{"compound": "BeSnAsP", "space_group": "Cc, #9", "method": "r²SCAN", "conventional cell volume [Å³]": 336.3, "number of atoms in the cell": 16}
{"compound": "Pd₄AuGaP", "space_group": "P4/mmm, #123", "method": "r²SCAN+D3(BJ)", "conventional cell volume (Z = 1) [Å³]": 104.8, "volume per atom [Å³]": 14.98}
{"compound": "Ca₂La₃Ge₃", "space_group": "P6₃/mcm, #193", "method": "r²SCAN", "conventional cell volume (Z = 2) [Å³]": 469.8}
{"compound": "Ru₂Co₂Ni₃", "space_group": "Cmmm, #65", "method": "r²SCAN", "conventional cell volume [Å³]": 165.7, "number of formula units Z": 2}
{"compound": "La₄TeSe₃S₂", "space_group": "Pm, #6", "method": "r²SCAN+D3(BJ)", "conventional cell volume [Å³]": 328.7, "number of atoms in the cell": 10}
{"compound": "SrRuNi", "space_group": "Imma, #74", "method": "SevenNet-0 (machine-learned potential)", "conventional cell volume [Å³]": 222.1, "number of formula units Z": 4}
{"compound": "Ni2CuSn", "space_group": "Fm-3m", "method": "PBEsol", "conventional cell volume [Å³]": 205.2, "number of formula units Z": 4}
{"compound": "Cs₂LiRhCl₆", "space_group": "P3̄m1, #164", "method": "r²SCAN+rVV10", "conventional cell volume (Z = 1) [Å³]": 260.3}
{"compound": "Ce₂MoN₃", "space_group": "Immm, #71", "method": "r²SCAN+rVV10", "conventional cell volume (Z = 2) [Å³]": 169.3}
{"compound": "Co2Pt3Ni3", "space_group": "Pmmm", "method": "PBEsol", "conventional cell volume (Z = 1) [Å³]": 98.42}
{"compound": "LaNiRuSn₂", "space_group": "I4̄m2, #119", "method": "MACE-MPA-0 (machine-learned potential)", "conventional cell volume [Å³]": 218.7, "number of formula units Z": 2, "volume per atom [Å³]": 21.87}
{"compound": "In₃GaAl₂P₆", "space_group": "P3m1, #156", "method": "PET-OMAD-S (machine-learned potential)", "conventional cell volume [Å³]": 273.8, "number of atoms in the cell": 12, "volume per atom [Å³]": 22.81}